Simulation summary

r2SCAN+rVV10 gives P_O (site 2 of 4) in KB2TaO6 [#31] (1 in every 24 substituted) a computed largest energy gap near the Fermi level of 1.084 eV and a computed E_gap (HOMO-LUMO) of 1.034 eV. r2SCAN+D3(BJ) gives Ta substituting for Al in MgAl2O4 [Cmcm] (1 in 12) a computed largest energy gap near the Fermi level of 3.560 eV and a computed E_gap (HOMO-LUMO) of 0.777 eV. DD-RSH-CAM gives TlCdF2Cl [P4mm] a computed largest energy gap near the Fermi level of 5.152 eV and a computed E_gap (HOMO-LUMO) of 5.152 eV. DSH predicts that S_i (q = 0) in Sr3SSe2 [#164] (24-atom host supercell) has a computed largest energy gap near the Fermi level of 3.977 eV and a computed E_gap (HOMO-LUMO) of 3.977 eV.